| Crystal | Space group | Method | Remark | Net magnetic moment [μB per formula unit] |
|---|---|---|---|---|
| LuMoGe | P-62m | r²SCAN | - | 0.00 |
| PNCl₂ | No. 40 | rev-vdW-DF2 | - | 0.00 |
| TlCoW₂O₈ | No. 1 | r²SCAN | another spin order may be lower | 4.01 |
| PbCrO₄ | No. 88 | r²SCAN+rVV10 | - | 0.00 |
| BaBeSi₂S₆ | No. 140 | r²SCAN+rVV10 | - | 0.00 |
| Y₃Si₃Cl₂ | No. 12 | r²SCAN+rVV10 | - | 0.00 |
| Zr₆FeNi | No. 69 | SOGGA | - | 0.35 |
| Ti₂MnSeS₅ | No. 8 | rVV10 | another spin order may be lower | 2.94 |
| FePdB₂ | No. 38 | PBEsol | another spin order may be lower | 1.45 |
| LiFe₂NbO₆ | No. 43 | r²SCAN+U | - | 0.00 |
| CoWO₃(CO₃) | No. 14 | r²SCAN+U+rVV10 | - | 0.00 |
| Fe₃O₄ | No. 12 | r²SCAN+U | - | 6.00 |
| HfGeCl6 | R-3 | r²SCAN+rVV10 | - | 0.00 |
| Mg2OsH6 | R-3 | r²SCAN+rVV10 | - | 0.00 |
| Ca7AgGe7(PF6)F42 | R3 | r²SCAN | - | 0.00 |
| AgMn₂GaTe₄ | No. 5 | r²SCAN+rVV10 | - | 0.00 |